Computed values

1. interface of GaAsP (P fraction 0.4375) with InGaP (In fraction 0.375) (substrate: GaAs(001)): HSE06+SOC Ec(In0.375Ga0.625P) - Ec(GaAs0.5625P0.4375) -0.019 eV, Ev(GaAs0.5625P0.4375) - Ev(In0.375Ga0.625P) 0.298 eV, calculated band gap Eg of GaAs0.5625P0.4375 1.672 eV, calculated band gap Eg of In0.375Ga0.625P 1.951 eV
2. interface of In0.5625Ga0.4375As0.875Sb0.125 with AlAsSb (Sb fraction 0.3125) (substrate: InP(001)): HSE06+SOC Ec(AlAs0.6875Sb0.3125) - Ec(In0.5625Ga0.4375As0.875Sb0.125) 0.802 eV, Ev(In0.5625Ga0.4375As0.875Sb0.125) - Ev(AlAs0.6875Sb0.3125) 0.310 eV, calculated band gap Eg of In0.5625Ga0.4375As0.875Sb0.125 0.411 eV, calculated band gap Eg of AlAs0.6875Sb0.3125 1.523 eV
3. In0.375Ga0.625Sb/InAs0.5Sb0.5 on In0.4375Al0.5625Sb(001): HSE06+SOC (remark: a layer has next to no gap) Ec(InAs0.5Sb0.5) - Ec(In0.375Ga0.625Sb) -0.336 eV, Ev(In0.375Ga0.625Sb) - Ev(InAs0.5Sb0.5) 0.242 eV, calculated band gap Eg of In0.375Ga0.625Sb 0.143 eV, calculated band gap Eg of InAs0.5Sb0.5 0.048 eV
4. interface of InGaAs (In fraction 0.9375) with In0.25Al0.75As0.1875Sb0.8125 (substrate: GaSb(001)): HSE06+SOC Ec(In0.25Al0.75As0.1875Sb0.8125) - Ec(In0.9375Ga0.0625As) 1.405 eV, Ev(In0.9375Ga0.0625As) - Ev(In0.25Al0.75As0.1875Sb0.8125) -0.230 eV, calculated band gap Eg of In0.9375Ga0.0625As 0.241 eV, calculated band gap Eg of In0.25Al0.75As0.1875Sb0.8125 1.416 eV
5. interface of Sr0.5Ca0.5HfO3 with SrSn0.75Ti0.25O3 (substrate: GdScO3(001)): a dielectric-dependent hybrid+SOC (remark: this method failed a lab check: barrier for electrons) Ec(SrSn0.75Ti0.25O3) - Ec(Sr0.5Ca0.5HfO3) -1.127 eV
6. interface of InAlN (In fraction 0.25) with AlGaN (Al fraction 0.8125) (substrate: GaN(0001)): HSE06+SOC Ec(Al0.8125Ga0.1875N) - Ec(In0.25Al0.75N) 0.905 eV, calculated band gap Eg of In0.25Al0.75N 3.569 eV, calculated band gap Eg of Al0.8125Ga0.1875N 4.669 eV
7. InAs/In0.75Al0.25As on InAs(001): HSE06+SOC Ec(In0.75Al0.25As) - Ec(InAs) 0.315 eV, Ev(InAs) - Ev(In0.75Al0.25As) 0.0594 eV, calculated band gap Eg of InAs 0.300 eV, calculated band gap Eg of In0.75Al0.25As 0.674 eV
8. interface of La0.5Y0.5Al0.75Sc0.25O3 with PbTiO3 (substrate: SrTiO3(001)): a dielectric-dependent hybrid+SOC (remark: this method failed a lab check: barrier for electrons) Ec(PbTiO3) - Ec(La0.5Y0.5Al0.75Sc0.25O3) -3.148 eV
9. interface of InGaSb (In fraction 0.25) with In0.5625Ga0.4375As0.875Sb0.125 (substrate: InAs(001)): HSE06+SOC Ec(In0.5625Ga0.4375As0.875Sb0.125) - Ec(In0.25Ga0.75Sb) -0.710 eV, Ev(In0.25Ga0.75Sb) - Ev(In0.5625Ga0.4375As0.875Sb0.125) 0.457 eV, calculated band gap Eg of In0.25Ga0.75Sb 0.411 eV, calculated band gap Eg of In0.5625Ga0.4375As0.875Sb0.125 0.159 eV
10. interface of In0.875Al0.125As0.25Sb0.75 with InSb (substrate: InSb(001)): HSE06+SOC (remark: a layer has next to no gap) Ec(InSb) - Ec(In0.875Al0.125As0.25Sb0.75) 0.149 eV, Ev(In0.875Al0.125As0.25Sb0.75) - Ev(InSb) -0.035 eV, calculated band gap Eg of In0.875Al0.125As0.25Sb0.75 -0.038 eV, calculated band gap Eg of InSb 0.077 eV
11. interface of β-(Al0.375Ga0.625)2O3 with β-AlGaO3 (substrate: β-Al1.5Ga0.5O3(−201)): a dielectric-dependent hybrid+SOC Ec(β-AlGaO3) - Ec(β-(Al0.375Ga0.625)2O3) 0.273 eV, calculated band gap Eg of β-(Al0.375Ga0.625)2O3 6.10 eV, calculated band gap Eg of β-AlGaO3 6.46 eV
12. interface of InAsSb (Sb fraction 0.25) with AlGaSb (Al fraction 0.1875) (substrate: GaSb(001)): HSE06+SOC Ec(Al0.1875Ga0.8125Sb) - Ec(InAs0.75Sb0.25) 0.965 eV, Ev(InAs0.75Sb0.25) - Ev(Al0.1875Ga0.8125Sb) -0.224 eV, calculated band gap Eg of InAs0.75Sb0.25 0.0587 eV, calculated band gap Eg of Al0.1875Ga0.8125Sb 0.800 eV
13. Hg0.125Zn0.5Mg0.375S0.375Se0.625/Hg0.1875Mg0.8125S0.6875Se0.3125 on GaAs(001): HSE06+SOC Ec(Hg0.1875Mg0.8125S0.6875Se0.3125) - Ec(Hg0.125Zn0.5Mg0.375S0.375Se0.625) -0.041 eV, Ev(Hg0.125Zn0.5Mg0.375S0.375Se0.625) - Ev(Hg0.1875Mg0.8125S0.6875Se0.3125) 0.429 eV, calculated band gap Eg of Hg0.125Zn0.5Mg0.375S0.375Se0.625 2.380 eV, calculated band gap Eg of Hg0.1875Mg0.8125S0.6875Se0.3125 2.768 eV
14. interface of InAsP (P fraction 0.75) with GaAsSb (Sb fraction 0.5625) (substrate: InAs0.25P0.75(001)): HSE06+SOC Ec(GaAs0.4375Sb0.5625) - Ec(InAs0.25P0.75) 0.251 eV, Ev(InAs0.25P0.75) - Ev(GaAs0.4375Sb0.5625) -0.710 eV, calculated band gap Eg of InAs0.25P0.75 1.081 eV, calculated band gap Eg of GaAs0.4375Sb0.5625 0.623 eV
15. interface of Al0.1875Ga0.8125As0.875P0.125 with GaAs (substrate: GaAs(001)): HSE06+SOC Ec(GaAs) - Ec(Al0.1875Ga0.8125As0.875P0.125) -0.185 eV, Ev(Al0.1875Ga0.8125As0.875P0.125) - Ev(GaAs) -0.146 eV, calculated band gap Eg of Al0.1875Ga0.8125As0.875P0.125 1.635 eV, calculated band gap Eg of GaAs 1.304 eV
16. interface of ZnSe with HgZnSe (Hg fraction 0.125) (substrate: ZnSe(110)): HSE06+SOC Ec(Hg0.125Zn0.875Se) - Ec(ZnSe) -0.280 eV, Ev(ZnSe) - Ev(Hg0.125Zn0.875Se) -0.193 eV, calculated band gap Eg of ZnSe 2.323 eV, calculated band gap Eg of Hg0.125Zn0.875Se 1.851 eV
17. interface of KNbO3 with Ba0.5Ca0.5HfO3 (substrate: KNbO3(001)): a dielectric-dependent hybrid+SOC (remark: this method failed a lab check: barrier for electrons) Ec(Ba0.5Ca0.5HfO3) - Ec(KNbO3) 2.704 eV
18. interface of Zn0.0625Mg0.9375S0.0625Se0.9375 with InP (substrate: InP(110)): HSE06+SOC (remark: this method failed a lab check: barrier for electrons) Ec(InP) - Ec(Zn0.0625Mg0.9375S0.0625Se0.9375) -0.716 eV
19. interface of ZnMgTe (Zn fraction 0.5625) with Hg0.4375Zn0.5625S0.125Te0.875 (substrate: GaSb(001)): HSE06+SOC Ec(Hg0.4375Zn0.5625S0.125Te0.875) - Ec(Zn0.5625Mg0.4375Te) -1.202 eV, Ev(Zn0.5625Mg0.4375Te) - Ev(Hg0.4375Zn0.5625S0.125Te0.875) -0.445 eV, calculated band gap Eg of Zn0.5625Mg0.4375Te 2.347 eV, calculated band gap Eg of Hg0.4375Zn0.5625S0.125Te0.875 0.700 eV
20. Sr0.5Pb0.5HfO3/KTaO3 on KNbO3(001): a dielectric-dependent hybrid+SOC (remark: this method failed a lab check: barrier for electrons) Ec(KTaO3) - Ec(Sr0.5Pb0.5HfO3) -1.091 eV
21. interface of AlGaN (Al fraction 0.625) with AlN (substrate: In0.0625Al0.9375N(10−10)): HSE06+SOC Ec(AlN) - Ec(Al0.625Ga0.375N) 0.548 eV, calculated band gap Eg of Al0.625Ga0.375N 4.64 eV, calculated band gap Eg of AlN 5.55 eV
22. CaTiO3/La0.5Y0.5AlO3 on CaTiO3(001): a dielectric-dependent hybrid+SOC (remark: this method failed a lab check: barrier for electrons) Ec(La0.5Y0.5AlO3) - Ec(CaTiO3) 2.397 eV
23. interface of GaSb with InGaSb (In fraction 0.3125) (substrate: In0.3125Ga0.6875Sb(001)): HSE06+SOC Ec(In0.3125Ga0.6875Sb) - Ec(GaSb) -0.0829 eV, Ev(GaSb) - Ev(In0.3125Ga0.6875Sb) 0.0687 eV, calculated band gap Eg of GaSb 0.296 eV, calculated band gap Eg of In0.3125Ga0.6875Sb 0.282 eV
24. Ge/Si0.625Ge0.375 on Si0.375Ge0.625(001): HSE06+SOC Ec(Si0.625Ge0.375) - Ec(Ge) -0.387 eV, Ev(Ge) - Ev(Si0.625Ge0.375) 0.542 eV, calculated band gap Eg of Ge 0.695 eV, calculated band gap Eg of Si0.625Ge0.375 0.849 eV
25. In0.9375Ga0.0625As0.6875P0.3125/InAs0.5P0.5 on GaSb(001): HSE06+SOC Ec(InAs0.5P0.5) - Ec(In0.9375Ga0.0625As0.6875P0.3125) 0.091 eV, Ev(In0.9375Ga0.0625As0.6875P0.3125) - Ev(InAs0.5P0.5) 0.074 eV, calculated band gap Eg of In0.9375Ga0.0625As0.6875P0.3125 0.446 eV, calculated band gap Eg of InAs0.5P0.5 0.610 eV
26. Al0.75Ga0.25As/In0.125Ga0.875As on GaAs(001): HSE06+SOC Ec(In0.125Ga0.875As) - Ec(Al0.75Ga0.25As) -0.386 eV, Ev(Al0.75Ga0.25As) - Ev(In0.125Ga0.875As) -0.485 eV, calculated band gap Eg of Al0.75Ga0.25As 1.961 eV, calculated band gap Eg of In0.125Ga0.875As 1.089 eV
27. interface of In0.375Ga0.625As0.4375Sb0.5625 with AlSb (substrate: AlSb(001)): HSE06+SOC Ec(AlSb) - Ec(In0.375Ga0.625As0.4375Sb0.5625) 1.04 eV, Ev(In0.375Ga0.625As0.4375Sb0.5625) - Ev(AlSb) 0.320 eV, calculated band gap Eg of In0.375Ga0.625As0.4375Sb0.5625 0.184 eV, calculated band gap Eg of AlSb 1.54 eV
28. interface of HgCdS (Hg fraction 0.1875) with HgMgSe (Hg fraction 0.1875) (substrate: InP(001)): HSE06+SOC Ec(Hg0.1875Mg0.8125Se) - Ec(Hg0.1875Cd0.8125S) 0.739 eV, Ev(Hg0.1875Cd0.8125S) - Ev(Hg0.1875Mg0.8125Se) -0.0107 eV, calculated band gap Eg of Hg0.1875Cd0.8125S 1.73 eV, calculated band gap Eg of Hg0.1875Mg0.8125Se 2.46 eV
29. interface of β-Ga2O3 with β-AlIn0.5Ga0.5O3 (substrate: β-AlIn0.5Ga0.5O3(−201)): a dielectric-dependent hybrid+SOC Ec(β-AlIn0.5Ga0.5O3) - Ec(β-Ga2O3) 0.408 eV, calculated band gap Eg of β-Ga2O3 4.869 eV, calculated band gap Eg of β-AlIn0.5Ga0.5O3 5.141 eV
30. interface of In0.9375Al0.0625As0.3125Sb0.6875 with GaAs0.25P0.0625Sb0.6875 (substrate: Al0.6875Ga0.3125Sb(001)): HSE06+SOC Ec(GaAs0.25P0.0625Sb0.6875) - Ec(In0.9375Al0.0625As0.3125Sb0.6875) 0.021 eV, Ev(In0.9375Al0.0625As0.3125Sb0.6875) - Ev(GaAs0.25P0.0625Sb0.6875) 0.038 eV, calculated band gap Eg of In0.9375Al0.0625As0.3125Sb0.6875 0.135 eV, calculated band gap Eg of GaAs0.25P0.0625Sb0.6875 0.195 eV
31. interface of Si0.65625Ge0.3125Sn0.03125 with Si (substrate: Si0.75Ge0.25(001)): HSE06+SOC Ec(Si) - Ec(Si0.65625Ge0.3125Sn0.03125) -0.246 eV, Ev(Si0.65625Ge0.3125Sn0.03125) - Ev(Si) 0.320 eV, calculated band gap Eg of Si0.65625Ge0.3125Sn0.03125 0.887 eV, calculated band gap Eg of Si 0.961 eV
32. interface of CdTe with ZnMgTe (Zn fraction 0.3125) (substrate: CdTe(110)): HSE06+SOC Ec(Zn0.3125Mg0.6875Te) - Ec(CdTe) 0.641 eV, Ev(CdTe) - Ev(Zn0.3125Mg0.6875Te) 0.367 eV, calculated band gap Eg of CdTe 1.27 eV, calculated band gap Eg of Zn0.3125Mg0.6875Te 2.27 eV